Calculated properties

When MoTaW2 in P4/mmm, No. 123 is calculated with PW91, the cell volume (Z = 1) is 65.82 Å³.